YGaI₂Cl₂ (P1̄) / BEEF-vdW / formation energy per atom -1.6 eV/atom
PdNi (P3m1) / GGA-PBEsol (remark: without LO-TO splitting) / highest Γ-point phonon frequency 284 cm⁻¹
potassium titanium tantalum oxide (KTiTaO₅) (Pnma) / r²SCAN / magnitude of the Ti quadrupole coupling constant 5.63 MHz / highest pure quadrupole resonance frequency of titanium 1.08 MHz / principal component of the electric field gradient at the tantalum site 7.81 ×10²¹ V/m² / η_Q(Ta) 0.98 / magnitude of the Ta quadrupole coupling constant 598 MHz / highest pure quadrupole resonance frequency of tantalum 115 MHz
As₂Te₅ (C2/m) / r2SCAN+rVV10 / electronic density of states N(E_F) with SO coupling 0.04 per eV per atom
lanthanum beryllium aluminum oxide (La₄Be₂Al₂O₁₁) (C2), (201̄) surface plane / r²SCAN / γ_surf 1.1 J m⁻²
calcium magnesium silicide (Ca₂Mg₃Si₄) (C2/m) / r²SCAN / reflectance at a wavelength of 450 nm 48 % / reflectance at a wavelength of 550 nm 46 % / reflectance at a wavelength of 633 nm 45 % / reflectance at a wavelength of 650 nm 44 %
CuPdPt2O6 (Cmmm) / r²SCAN / electronic density of states N(E_F) with SO coupling 0.20 per eV per atom
amorphous Al54B26Si20 oxynitride with 5% N / r²SCAN (remark: a learned potential made the glass) / ε_s 6.128
thallium protactinium plutonium telluride (Tl₃PaPu₂Te₆) (C2/m) / r2SCAN+rVV10 / mean atomic volume 36 A^3/atom
cesium palladium selenide (Cs₂PdSe₂) (Immm) / r2SCAN0 / calculated band gap 2.7 eV
platinum rhodium germanide (Pt₂RhGe) (Fmmm) / r²SCAN / worst-axis resistivity scaling figure of merit ρ_0 × λ 17.9 ×10⁻¹⁶ Ω m²
barium lanthanum zinc sulfide (BaLa₂ZnS₅) (I4/mcm), nitrogen replacing sulfur, 16l site at (0.15, 0.65, 0.36), under the defect's most favorable growth conditions / r2SCAN with HSE06 band edges / formation energy at the VBM for charge state +3 0.93 eV / formation energy at the VBM for charge state +2 0.78 eV / formation energy at the VBM for charge state +1 1.35 eV / formation energy at the VBM for charge state -1 2.97 eV
niobium rhodium antimonide (NbRhSb) (Pnma), (011) surface plane / r²SCAN / γ_surf 1.2 J m⁻²
HoSCl (Pmmn) / r2SCAN+rVV10 / principal component of the electric field gradient at the sulfur site 0.87 ×10²¹ V/m² / η_Q(S) 0.99 / magnitude of the S quadrupole coupling constant 1.46 MHz / highest pure quadrupole resonance frequency of sulfur 0.837 MHz / principal component of the electric field gradient at the chlorine site -3.61 ×10²¹ V/m² / η_Q(Cl) 0.63
wurtz-stannite Cu₂CdSiSe₄, ε_[100] = +2%, uniaxial / HSE / lowest Γ-point phonon frequency excluding acoustic modes (imaginary reported as negative) 42.87 cm⁻¹
ordered Mg₂.₅Cd₀.₅Pt₂Au (I4/mmm), pressure: 15 GPa / MACE-MPA-0 (machine-learned potential) / lowest Γ-point phonon frequency excluding acoustic modes (imaginary reported as negative) 70.40 cm⁻¹
TlSbF₄ (C2) / HSE06+BSE / binding energy of the first direct exciton 1.039 eV / energy of the lowest optically active exciton 4.154 eV / refractive index at 589 nm including excitonic effects 1.970
GaAs₁₋ₓPₓ (x = 0.0625)/GaAs₁₋ₓPₓ (x = 0.1875) heterojunction on GaAs(001) / HSE06 + spin-orbit coupling / conduction-band edge of GaAs₀.₈₁₂₅P₀.₁₈₇₅ above that of GaAs₀.₉₃₇₅P₀.₀₆₂₅ 0.065 eV / valence-band edge of GaAs₀.₉₃₇₅P₀.₀₆₂₅ above that of GaAs₀.₈₁₂₅P₀.₁₈₇₅ 0.040 eV / calculated band gap of GaAs₀.₉₃₇₅P₀.₀₆₂₅ 1.354 eV / calculated band gap of GaAs₀.₈₁₂₅P₀.₁₈₇₅ 1.459 eV
BaCuTeF (P4/nmm), negative charge carriers (e⁻) / r2SCAN + spin-orbit coupling / S at carrier concentration 1e+18 cm⁻³ and T = 600 K -478 μV/K / S at carrier concentration 1e+19 cm⁻³ and T = 600 K -283 μV/K / S at carrier concentration 1e+20 cm⁻³ and T = 600 K -112 μV/K
barium ytterbium bismuth oxide (Ba₂YbBiO₆) (R3̄) / r²SCAN / density ρ 8.03 g cm⁻³
Mg₂Zn₂SiN₄ (Cmcm) / r²SCAN / density ρ 4.46 g cm⁻³ / decomposition energy ΔE_d (compound minus competing phases) 95 meV/atom / cohesive energy (E_coh) 4.07 eV/atom
gold tin antimonide (Au₃Sn₂Sb) (C2/c) / r²SCAN / L* value 83 / a* 1 / CIELAB b* 8 / chroma in the CIE L*a*b* colour space 8
ordered Sc₂Te₂.₅S₀.₅ (C2/m) / r2SCAN+rVV10 / elastic stiffness constant C11 98.5 GPa / elastic stiffness constant C12 22.8 GPa / elastic stiffness constant C13 22.5 GPa / elastic stiffness constant C22 77.4 GPa / elastic stiffness constant C23 26.3 GPa / elastic stiffness constant C33 68.6 GPa
La2Zn7Ga (P-4m2) / r²SCAN / net spin moment 0.0 μB/atom
mercury vanadium oxide (HgVO₃) (P1̄), T = 300 K / r2SCAN+rVV10 / κ_ph ∥ a 3.5 W/(m K) / phonon thermal conductivity along b 1.3 W/(m K) / c-axis phonon thermal conductivity k_ph 1.7 W/(m K)
Cs₃SnPSe₇ (P1̄) / r2SCAN+rVV10 / elastic stiffness constant C45 -1.1 GPa / elastic stiffness constant C46 0.7 GPa / elastic stiffness constant C56 0.9 GPa
lanthanum bismuth antimonide (LaBiSb) (Cmcm) / r2SCAN+D4 / formation energy per atom -0.9 eV/atom
lithium iron tin oxide (Li₅Fe₃Sn₂O₁₀) (P1̄) / r2SCAN+U / distance to the convex hull 25 meV/atom / density ρ 5.07 g cm⁻³ / SOC-corrected formation energy -1.932 eV/atom
C_Si at the ScSi(010)/Si(001) interface, at a coverage of 1.69 × 10¹⁴ atoms cm⁻² / r²SCAN (remark: another sort of site lies lower; a lone dopant may differ; an idealized interface; this method failed its lab check) / energy of the substitutional solute deep inside the Si region, relative to the primary interface site 0.57 eV / energy at the substitutional site in the seventh Si atomic layer relative to the main interface site 0.54 eV / energy change on moving the impurity from the main interface site to a substitutional site in the third atomic layer of Si 0.47 eV / dopant energy on the Si lattice site in the second Si atomic layer from the interface, relative to the primary interface site 0.62 eV / ΔE vs. main interface site (Si site, atomic layer 1 of Si) 0.00 eV / energy change on moving from the main interface site to an interstitial site in the interface -0.49 eV
VTe (vanadium monotelluride) (P4/nmm) / r2SCAN+rVV10 / centroid of the phonon DOS 170 cm⁻¹ / T_D derived from the average phonon frequency 326 K / largest phonon band gap 0 cm⁻¹ / ZPE 31.6 meV/atom / gravimetric heat capacity at constant volume (298 K) 0.261 J/(g K)
V₂SiO₅ (Fddd), T = 600 K / r2SCAN+U / lattice contribution to the thermal conductivity 6.5 W/(m K) / isotopically pure lattice thermal conductivity 6.5 W/(m K) / κ_lat (grain size 100 nm) 5.6 W/(m K) / lattice thermal diffusivity (D_lat) 2.0 mm²/s / constant-volume heat capacity 3.28 MJ/(m³ K) / C_v-weighted anharmonic phonon linewidth as % of frequency 3.2
Pb4(CO3)Br6·H2O (P21/m), (001) surface / band alignment in G0W0 (on r2SCAN's bands) / surface quasiparticle ionisation energy (IE) from G_0W_0 8.09 eV / depth of the G0W0 quasiparticle conduction band edge below the vacuum level 3.51 eV